Simulation summary

[r2SCAN+U] VCrInF₆ in P312, 300 K: heat-carrier mean free path (median) = 3.0 nm, κ-weighted median phonon speed = 1.8 km/s, median phonon lifetime (heat-carrying modes) = 1.6 ps
[r²SCAN] Au2PdAl in Fmmm: 44 component of the elastic stiffness tensor in Voigt notation = 16.7 GPa, 55 component of the elastic stiffness tensor in Voigt notation = 33.1 GPa, 66 component of the elastic stiffness tensor in Voigt notation = 60.6 GPa
[r²SCAN] NiNbP₂ in Pnma: ρ(300 K) = 39 μΩ cm
[Boltzmann equation in r2SCAN, with S's mass set to 16] Ca6HfS8 in Fm-3m, temperature: 300, grain: 20, mass of: S, mass: 16.0: relative coherence contribution to the lattice thermal conductivity at room temperature (BTE, r2SCAN, one element's mass changed) = 4.68 %, r2SCAN BTE 4ph share of heat-carrying phonon scattering at room temperature with mass substitution on one element = 4.5 %, phonon MFP at 50% κ_L accumulation at room temperature from the r2SCAN BTE with the atomic mass of one element modified = 66.7 nm, BTE-calculated LTC along the a axis at room temperature using r2SCAN with one element assigned a different mass = 5.73 W/m·K, phonon thermal conductivity along the b axis at room temperature from r²SCAN Boltzmann transport calculations with the mass of one atomic species modified = 5.73 W/m·K, κ_ph ∥ c (300 K, phonon BTE, DFT-r2SCAN, modified mass for one element) = 5.73 W/m·K